Q: What does anisotropic Eliashberg theory in r2SCAN give for ZnZr3O (Cmcm)?
A: The superconducting transition temperature from anisotropic Eliashberg theory in r2SCAN, including any correction for spin-orbit coupling is 1.4 K.

Q: What does anisotropic Eliashberg theory in r2SCAN give for CuS2 (Pa-3) (spin-orbit: if heavy)?
A: The superconducting transition temperature from anisotropic Eliashberg theory in r2SCAN, including any correction for spin-orbit coupling is 1.6 K.